First-principles data

Within r2SCAN+rVV10, C2H8Ag2ClN5O3S2 (space group P-1, No. 2) is found to have an energy separation ΔE to the next valence band of 0.07 eV.